GeTi (space group P63/mmc)
functional: TPSS
unit cell volume (Z = 2): 83.55 Å³
volume per atom: 20.89 Å³

C40 NbSi2 (space group P6222)
functional: PET-OMat-S (machine-learned potential)
unit cell volume (9 atoms): 133.2 Å³
volume per atom: 14.80 Å³

F2Mg (space group Pnma)
functional: PBE
unit cell volume: 130.7 Å³
number of atoms in the cell: 12

Cd3PdN (space group Pm-3m)
functional: PBEsol
unit cell volume: 87.82 Å³
number of atoms in the cell: 5